First-principles data

| Formula | Space group | Method | Result |
|---|---|---|---|
| CaCu5Ga7 | Imm2 | r²SCAN | Ca 3d partial density of states at the Fermi level per eV per Ca atom 0.30; Cu 3d partial density of states at the Fermi level per eV per Cu atom 0.090; Ga 4s partial density of states at the Fermi level per eV per Ga atom 0.091; Ga 4p partial density of states at the Fermi level per eV per Ga atom 0.25 |
| tetragonal La2PtGa7 | P4mm | r²SCAN | La 5d partial density of states at the Fermi level per eV per La atom 0.32; La 4f partial density of states at the Fermi level per eV per La atom 0.095; Pt 5d partial density of states at the Fermi level per eV per Pt atom 0.12; Ga 4s partial density of states at the Fermi level per eV per Ga atom 0.051; Ga 4p partial density of states at the Fermi level per eV per Ga atom 0.17 |
| HfRuC | P-62m | r²SCAN | Hf 5d partial density of states at the Fermi level per eV per Hf atom 0.38; Ru 4d partial density of states at the Fermi level per eV per Ru atom 0.65; C 2p partial density of states at the Fermi level per eV per C atom 0.13 |
| tetragonal SrRh2Ga2 | I4/mmm | r²SCAN | Sr 4d partial density of states at the Fermi level per eV per Sr atom 0.24; Rh 4d partial density of states at the Fermi level per eV per Rh atom 0.18; Ga 4s partial density of states at the Fermi level per eV per Ga atom 0.045; Ga 4p partial density of states at the Fermi level per eV per Ga atom 0.25 |